BaCdSbP [I4/mmm] by HSE06 with spin-orbit coupling => signed inversion gap at the HSE06 level (positive if normal, negative if inverted) 0.59 eV, bandgap calculated using HSE06 with SOC 0.00 eV, HSE06 topological band gap 0.00 eV
SrB₆ [Pm3̄m] by HSE06 with spin-orbit coupling => signed inversion gap at the HSE06 level (positive if normal, negative if inverted) 0.41 eV, bandgap calculated using HSE06 with SOC 0.41 eV, HSE06 topological band gap 0.00 eV